Simulation summary

Q: What does DFT (r2SCAN) give for KLu2F7 in Cmmm?
A: The energy above the ground-state hull is 33 meV/atom, the cohesive energy of the solid is 5.69 eV atom⁻¹ and the calculated density is 5.40 g/cm3.

Q: What does EAM (force field) give for CoPd7 in I4/mmm?
A: The second-order elastic constant C44 is 79.58 GPa, the Poisson's ratio (Voigt–Reuss–Hill average) is 0.373, the longitudinal sound speed in the polycrystalline material is 4.855 km s⁻¹, the shear sound speed (polycrystalline) is 2.183 km s⁻¹ and the θD^el is 301.7 K.

Task: estimate the HSE06+D3 result for ordered In0.5Ga0.5Te in R3m.
Answer: magnetic moment per atom 0.00 Bohr magnetons per atom

Task: estimate the a learned potential result for a-Si-Sc-O (cation ratio Si:Sc = 88:12).
Answer: mass density (ρ) 2.301 g/cm3, number density of atoms 66.647 atoms/nm³ and mean cationic coordination number 4.125

Q: What does r²SCAN+rVV10 give for AgPd2F11 in Ibam?
A: The electron effective mass along the c axis is 9.2 m₀, the electron m* (∥ b) is 13 m₀ and the electron effective mass me* along the a direction is 20 m₀.

Task: estimate the diffusion Monte Carlo on cohesion (with LDA's fixed nodes, against r²SCAN) result for Ba2Sr2As2O in I4/mmm.
Answer: diffusion Monte Carlo correction to the cohesive energy -0.15 eV atom⁻¹

Task: estimate the DFT (r2SCAN) result for ZrAu3Al2 in P63/mmc.
Answer: Zr-4d N(EF) per eV per Zr atom 1.29, Au-5d N(EF) per eV per Au atom 0.11 and Al-3p N(EF) per eV per Al atom 0.32

Task: estimate the DFT (r2SCAN) result for Sr2NdTaO6 in P21/c.
Answer: stiffness coefficient c11 219 GPa, stiffness coefficient c12 118 GPa, stiffness coefficient c13 84.4 GPa, stiffness coefficient c22 235 GPa, stiffness coefficient c23 78.5 GPa and stiffness coefficient c33 249 GPa

Task: estimate the hybrid DFT (HSE06) result for zinc blende CuO (-1.2% uniaxial strain parallel to [110]).
Answer: softest optical mode frequency at q = 0 (negative if unstable) 222.4 cm^-1

Task: estimate the PET-OMAD-S (machine-learned potential) result for Mg2LaYPd2Si4 in C222.
Answer: shear sound speed (polycrystalline) 3.176 km s⁻¹ and θD^el 399.9 K

Q: What does DFT (r2SCAN) give for Zr4In2CP in P-3m1?
A: The reflectance at 450 nm is 50 %, the reflectance at 550 nm is 51 %, the reflectance at 633 nm is 50 % and the reflectance at 650 nm is 51 %.

Task: estimate the DFT (r2SCAN) result for Ca2CuAl3 in R-3m.
Answer: calculated density 3.115 g/cm3, mean nearest-neighbor separation 2.908 Å, cell parameter a 5.563 Å, lattice parameter c 13.40 Å and mean bond length between the Cu site and its 6 nearest neighbours 2.751 Å

Q: What does DFT (r2SCAN) give for TiV4Si3 in I4/mcm?
A: The E_form is -0.59 eV atom⁻¹.

Q: What does HSE06 + SOC give for p-type transport in BaMgF4 in Cmcm (remark: The holes are so heavy that they may hop rather than move in bands, which the calculation assumes)?
A: The thermopower at 300 K for a doping level of 1e+18 cm⁻³ is 760 uV/K, the thermopower at 300 K for a doping level of 1e+19 cm⁻³ is 563 uV/K, the thermopower at 300 K for a doping level of 1e+20 cm⁻³ is 371 uV/K and the thermopower at 300 K for a doping level of 1e+21 cm⁻³ is 205 uV/K.

Q: What does DFT (r2SCAN) give for Ba2NiSbO6 in I4/mmm?
A: The cell parameter a is 5.672 Å and the lattice parameter c is 8.023 Å.

Task: estimate the r²SCAN+rVV10 result for Y5Sn2Sb2 in Cmce.
Answer: stiffness coefficient c11 138 GPa, stiffness coefficient c12 40.7 GPa, stiffness coefficient c13 39.5 GPa, stiffness coefficient c22 124 GPa, stiffness coefficient c23 25.0 GPa and stiffness coefficient c33 125 GPa

Q: What does DFT (PBEsol) give for Zr2WTi3 in R-3m?
A: The second-order elastic constant C33 is 212.9 GPa, the second-order elastic constant C44 is 26.96 GPa, the Drude plasma energy ħω_p averaged over directions is 3.179 eV, the intraband plasma energy for polarisation parallel to the basal plane is 3.135 eV, the ħω_p,c is 3.266 eV and the ρ × λ (directional average) is 11.06 10⁻¹⁶ Ω m².

Q: What does r²SCAN+U give for NaUSiO5 in C2/c?
A: The CBM effective mass is 3.80 m₀.

Task: estimate the r²SCAN+rVV10 result for Na3InPa2Te6 in C2/m.
Answer: energy above the ground-state hull 56 meV/atom, cohesive energy of the solid 3.88 eV atom⁻¹, calculated density 5.93 g/cm3 and heat of formation with spin-orbit effects included -0.978 eV atom⁻¹

Task: estimate the r²SCAN+rVV10 result for amorphous silicon boron phosphorus zinc oxide (Si0.52B0.24P0.17Zn0.07O1.895) (remark: a learned potential made the glass; this method failed its lab check; its conductivities tend to be low).
Answer: Allen–Feldman κ at 600 K 0.887 W/mK

Task: estimate the r²SCAN+rVV10 result for Pnma BaBr2(001) on P42/mnm SnO2(101), fit 3.
Answer: work of separation per unit area 0.744 J m-2, closest atomic contact across the interface 2.66 Å and interface dipole (ID) -0.801 eV

Q: What does r²SCAN+rVV10 give for NbSI2 in P1?
A: The incompressibility is 23 GPa.

Q: What does DFT (r2SCAN) give for a neutral Zn vacancy in 10H-ZnS in P63mc (site 2b at 1/3 2/3 0.1, Zn-rich)?
A: The energy of formation with atoms fixed at their unrelaxed positions is 4.79 eV.

Q: What does hybrid DFT (HSE06) give for BeTe in F-43m?
A: The theoretical band gap is 2.71 eV.
When it is measured, the band gap is 2.8 eV (indirect).